| formula | method | work of separation (WoS) [J/m^2] | minimum interfacial distance [Å] | interface dipole [eV] |
|---|---|---|---|---|
| Pnma GeSe(100) on P-4m2 HgCdTe2(100) [zincblende (110)] | r2SCAN+rVV10 | 0.237 | 3.23 | 0.179 |